DFT results

When PtAl3 (space group Pmmn) is calculated with DFT (PBEsol), the volume of the unit cell is 124.3 Å³ and the number of formula units Z is 2.